{"compound": "K2AuGa", "space_group": "R3m", "method": "rev-vdW-DF2", "unit cell volume (hexagonal axes, 12 atoms) [Å³]": 458.6, "volume per atom [Å³]": 38.22}
{"compound": "Ti3Te", "space_group": "I-4", "method": "DFT-r2SCAN", "unit cell volume (Z = 8) [Å³]": 587.8}
{"compound": "Mg3HfZr2N6", "space_group": "C2/m", "method": "MACE-MPA-0 (machine-learned potential)", "unit cell volume (Z = 2) [Å³]": 276.6}
{"compound": "La8Ge5P", "space_group": "I-4", "method": "DFT-r2SCAN", "unit cell volume [Å³]": 813.1, "number of atoms in the cell": 28}
{"compound": "Ce2Cu3Zn", "space_group": "Cm", "method": "DFT-PBEsol", "unit cell volume [Å³]": 212.6, "number of formula units Z": 2}
{"compound": "SrAuP", "space_group": "I-4m2", "method": "DFT-HSE06", "unit cell volume (12 atoms) [Å³]": 280.2, "volume per atom [Å³]": 23.35}
{"compound": "Ca2SnTe3", "space_group": "Immm", "method": "PET-OMAD-S (machine-learned potential)", "unit cell volume (Z = 2) [Å³]": 376.4, "volume per atom [Å³]": 31.37}
{"compound": "Cr2Ga2Se5S", "space_group": "Cm", "method": "vdW-DF2", "unit cell volume [Å³]": 490.1, "number of formula units Z": 2}
{"compound": "MgP2", "space_group": "Pna21", "method": "PET-OMat-S+D3(BJ) (machine-learned potential)", "unit cell volume [Å³]": 270.0, "number of formula units Z": 4}
{"compound": "Cs3Au3P2", "space_group": "R-3m", "method": "r2SCAN+rVV10", "unit cell volume (hexagonal axes) [Å³]": 749.3, "number of atoms in the cell": 24, "volume per atom [Å³]": 31.22}
{"compound": "tantalum(IV) carbide", "space_group": "P-62m", "method": "PET-MAD-S 1.6 (machine-learned potential)", "unit cell volume (6 atoms) [Å³]": 73.07}
{"compound": "ZnIr2Te4", "space_group": "Fd-3m", "method": "PET-OMAD-S (machine-learned potential)", "unit cell volume (Z = 8) [Å³]": 1406}
{"compound": "PtCu2Al", "space_group": "I-4m2", "method": "DFT-r2SCAN", "unit cell volume (Z = 2) [Å³]": 103.9, "volume per atom [Å³]": 12.99}
{"compound": "hcp Ag", "space_group": "P63/mmc", "method": "GFN1-xTB (tight binding)", "unit cell volume [Å³]": 37.82, "number of atoms in the cell": 2}
{"compound": "In6BP5As2", "space_group": "I4mm", "method": "PET-OMAD-S (machine-learned potential)", "unit cell volume (Z = 2) [Å³]": 571.9}
{"compound": "zinc-blende ZnTe", "method": "DFT-HSE06", "unit cell volume [Å³]": 232.1, "number of atoms in the cell": 8}
{"compound": "MgGaCrO4", "space_group": "P4122", "method": "r2SCAN+U", "unit cell volume (Z = 4) [Å³]": 283.1, "volume per atom [Å³]": 10.11}
{"compound": "BAl3P3Sb", "space_group": "Pmm2", "method": "SG4", "unit cell volume [Å³]": 156.7, "number of atoms in the cell": 8, "volume per atom [Å³]": 19.59}
{"compound": "RhNiSb", "space_group": "P4/nmm", "method": "vdW-DF2", "unit cell volume [Å³]": 103.5, "number of formula units Z": 2}
{"compound": "MgAl2N2", "space_group": "R-3m", "method": "DFT-r2SCAN", "unit cell volume (hexagonal axes) [Å³]": 168.9, "number of atoms in the cell": 15}
{"compound": "SbScO3", "space_group": "R3m", "method": "DFT-r2SCAN", "unit cell volume (hexagonal axes) [Å³]": 221.8, "number of atoms in the cell": 15, "volume per atom [Å³]": 14.79}
{"compound": "Sn3S2Se4", "space_group": "C2/m", "method": "r2SCAN+D3(BJ)-ATM", "unit cell volume [Å³]": 459.3, "number of formula units Z": 2, "volume per atom [Å³]": 25.52}
{"compound": "MgAg6Au5", "space_group": "C2/m", "method": "DFT-r2SCAN", "unit cell volume (24 atoms) [Å³]": 416.6}
{"compound": "In3GaAl2Sb6", "space_group": "Pm", "method": "DFT-HSE06", "unit cell volume [Å³]": 383.8, "number of formula units Z": 1}